monolayer PtSeS stacked on monolayer WTe2 / r2SCAN+rVV10 (remark: unreliable, as it has next to no gap) / interface binding energy 16.40 meV/Å² / separation between the two sheets 3.56 Å / interfacial dipole step ΔV 0.282 eV
PtS2 (space group P63mc) / HSE06 / computed band gap E_g 1.6 eV; vs experiment: PtS2 (P-3m1): band gap 0.95 eV (layer-type structure)
Ti4TaAl5 (space group P4/mmm, tetragonal), (101) facet, 8.3 Å thick film / MS-PBEl (remark: doubtful: it includes the strain energy of another functional's geometry) / surface energy per unit area 2.2 J m⁻²
CaRu2Ga3 (space group P6/mmm, hexagonal) / PBEsol / basal-plane ρλ 28.73 10⁻¹⁶ Ω m² / c-axis resistivity scaling figure of merit (ρ_0λ) 9.988 10⁻¹⁶ Ω m² / polycrystalline Poisson's ratio ν (Hill average) 0.320 / polycrystalline longitudinal elastic wave velocity v_l 5.043 km s⁻¹ / transverse elastic wave velocity in the polycrystal 2.592 km s⁻¹ / Debye temperature from elastic constants 335.2 K